Compound; Space group; Method; Result
magnesium hafnate; R-3; HSE06; "optical permittivity ε_opt 3.56; refraction index 1.89; double refraction 0.119; R (below Eg) 0.094; electronic polarizability 6.30 Å³ per formula unit"
Na2BSO4F3; P-1; r2SCAN; "optical permittivity ε_opt 2.05; lattice contribution to the static dielectric constant 2.80; refraction index 1.43; double refraction 0.017; R (below Eg) 0.032; electronic polarizability 8.04 Å³ per formula unit"